DFT results

orthorhombic TiNiGe in Pnma; DFT-r2SCAN; volume: 14 Å^3/atom
In3AsS3 in Cm, +1.5% uniaxial strain along [001]; MACE-MPA-0+D3(BJ) (machine-learned potential); volume: 28 Å^3/atom
SiB2O5 in C2221, no spin; r2SCAN+rVV10; volume: 11 Å^3/atom
Cu2CdMnIn2O6 in Pm; r2SCAN+U; volume: 14 Å^3/atom